When a neutral Se vacancy (site 5 of 5) in Cd5HgSe5Te (space group Cm) (36-atom cell) is calculated with r²SCAN, the calculated largest E_g near the Fermi energy is 1.063 eV and the calculated ε(lowest unoccupied) − ε(highest occupied) is 1.063 eV.

We ran DD-r2SCANH on CaAl2O4 (space group P21/m) and found that its calculated largest E_g near the Fermi energy is 8.704 eV and its calculated ε(lowest unoccupied) − ε(highest occupied) is 8.704 eV.

When YSeF (space group P63/mmc) is calculated with DSH, the calculated largest E_g near the Fermi energy is 3.123 eV and the calculated ε(lowest unoccupied) − ε(highest occupied) is 3.123 eV.

We ran DFT-LDA on Al2PSb (space group Cm) and found that its calculated largest E_g near the Fermi energy is 0.759 eV and its calculated ε(lowest unoccupied) − ε(highest occupied) is 0.759 eV.

In the lab, undoped GeSe2 (amorphous) shows an optical gap of 2.2 eV (optical absorption). When a Si substitutional on Ge in GeSe2 (space group I-42d) (site fraction 1/16) is calculated with DD-r2SCANH, the calculated largest E_g near the Fermi energy is 2.875 eV and the calculated ε(lowest unoccupied) − ε(highest occupied) is 2.875 eV.

When undoped Ga0.25Al0.75As (alloy, F-43m) is measured, the band gap is 2.0 eV (300 K, indirect, Schottky barrier photoresponse). When B substituting for Ga (site 1 of 2) in GaAl3As4 (space group Cm) (1 in 4) is calculated with GGA-PBEsol, the calculated largest E_g near the Fermi energy is 0.976 eV and the calculated ε(lowest unoccupied) − ε(highest occupied) is 0.976 eV.

We ran HSE on a Zn substitutional on B (4-fold site) in α-KB3H8 (with 8.33% zinc) and found that its calculated largest E_g near the Fermi energy is 4.260 eV, its calculated ε(lowest unoccupied) − ε(highest occupied) is 2.243 eV, its total spin magnetic moment of the cell is 1 Bohr magnetons and its largest local magnetic moment (spin contribution) is 0.182 Bohr magnetons.

We ran DFT-LDA on KNa2Cu3P2 (space group R-3m) and found that its calculated largest E_g near the Fermi energy is 0.548 eV and its calculated ε(lowest unoccupied) − ε(highest occupied) is 0.548 eV.

When Rb19BaCu4Sb8 (space group Cm) is calculated with HSE (remark: doubtful: the moment doesn't fit the electron count, so bands are partly filled on this k-mesh), the calculated largest E_g near the Fermi energy is 1.175 eV, the calculated ε(lowest unoccupied) − ε(highest occupied) is 0.000 eV and the largest local magnetic moment (spin contribution) is 0.117 Bohr magnetons.

When Fe substituting for Mn in HMnOCl (space group Cmc21) (1 in 8) is calculated with HSE, the calculated largest E_g near the Fermi energy is 3.718 eV, the calculated ε(lowest unoccupied) − ε(highest occupied) is 3.718 eV, the total spin magnetic moment of the cell is 1 Bohr magnetons and the largest local magnetic moment (spin contribution) is 4.442 Bohr magnetons.

When Ba substituting for K in K2Na2ThO4 (space group C2/m) (1 in 6) is calculated with r2SCAN+D4, the calculated largest E_g near the Fermi energy is 2.064 eV and the calculated ε(lowest unoccupied) − ε(highest occupied) is 0.000 eV.

When Y2Zr2O7 (space group C2/m) is calculated with TASK, the calculated largest E_g near the Fermi energy is 6.322 eV and the calculated ε(lowest unoccupied) − ε(highest occupied) is 6.322 eV.

We ran HSE on a Sn substitutional on Ge (site 4 of 5) in Ge5Si7 (space group Pmm2) (with 20% tin) (remark: doubtful) and found that its calculated largest E_g near the Fermi energy is 0.699 eV and its calculated ε(lowest unoccupied) − ε(highest occupied) is 0.699 eV.

When a Ni substitutional on Si in HP3-SiS2 (site fraction 1/8) is calculated with GGA-PBEsol, the calculated largest E_g near the Fermi energy is 1.770 eV and the calculated ε(lowest unoccupied) − ε(highest occupied) is 0.318 eV.

When a neutral Ga vacancy in AuGaSe2 (space group Cc) (32-atom cell) is calculated with HSE (remark: doubtful: the moment doesn't fit the electron count, so bands are partly filled on this k-mesh), the calculated largest E_g near the Fermi energy is 1.035 eV, the calculated ε(lowest unoccupied) − ε(highest occupied) is 0.000 eV, the total spin magnetic moment of the cell is 0.750 Bohr magnetons and the largest local magnetic moment (spin contribution) is 0.257 Bohr magnetons.